Calculated properties

Crystal; Space group; Theory; Result
triclinic NaSeO₄; P1̄; HISS; "cell volume 171.5 Å³; number of atoms in the cell 12; volume per atom 14.29 Å³"
orthorhombic Zn₂CdS₃; Cmc2₁; GGA-PBEsol; "cell volume 502.1 Å³; number of atoms in the cell 24"
trigonal TiSn₄C₅; P3m1; GGA-PBEsol; "cell volume 152.8 Å³; number of formula units Z 1"
Y3WO6(BO3); P63; r²SCAN; cell volume (Z = 2) 331.5 Å³
monoclinic In₆N₃S₂O; C2/m; vdW-DF3-opt2; "cell volume 388.1 Å³; number of formula units Z 2"
Mn2Ni; Pnma; r²SCAN; cell volume (Z = 4) 155.2 Å³
Sc6Mg2Fe; Amm2; r²SCAN; "cell volume 416.9 Å³; number of formula units Z 2; volume per atom 23.16 Å³"
tetragonal K₄Ca₄AsP₃; I4mm; GGA-PBEsol; cell volume (24 atoms) 743.2 Å³